First-principles data

[rVV10] tetragonal CdPbSe2 in P4mm, tetragonal: unit cell volume (Z = 1) = 115.8 Å³, volume per atom = 28.94 Å³
[GGA-PBE] PtBi2 in I4/mmm: conventional cell volume (Z = 2) = 154.3 Å³, volume per atom = 25.72 Å³
[PET-OMAD-S (machine-learned potential)] MgZr2Rh in P4mm: unit cell volume = 76.52 Å³, number of formula units Z = 1
[r²SCAN] hexagonal Ho3Rh9Sn3Si2 in P-62m, hexagonal: unit cell volume (17 atoms) = 285.1 Å³